PET-MAD-S 1.6 (machine-learned potential) run on MgCdAt4 in I-4, 1 + 1 superlattice (remark: doubtful: it relaxed to a cell whose proportions differ from the given one's by over 8%) finished: elastic Debye temperature = 79.15 K
DFT-PBEsol run on CCoIrMgRu in Pmmm finished: elastic Debye temperature = 524.0 K
DFT-r2SCAN run on LaZnSi in Cmcm finished: elastic Debye temperature = 384.1 K
DFT-PBEsol run on NiAuCd2 in R3m finished: elastic Debye temperature = 172.7 K
DFT-PBEsol run on Li2S2Sr in P-3m1 finished: elastic Debye temperature = 418.3 K
DFT-PBEsol run on TlV2 in I4/mmm finished: elastic Debye temperature = 372.4 K
DFT (LDA) run on BaCl4Sn in P4/mmm finished: elastic Debye temperature = 202.5 K
DFT-PBEsol run on K2PdF3Br in Amm2 finished: elastic Debye temperature = 199.7 K
DFT-PBEsol run on MoNbW6 in Pmmn, (2+2) SL finished: elastic Debye temperature = 385.7 K
DFT-PBEsol run on CuN2S2Y3 in P-4m2 finished: elastic Debye temperature = 180.6 K
DFT-PBEsol run on AlNb in P-6m2 finished: elastic Debye temperature = 398.3 K
DFT-PBEsol run on AlAs2In4Sb3 in Imm2 finished: elastic Debye temperature = 224.7 K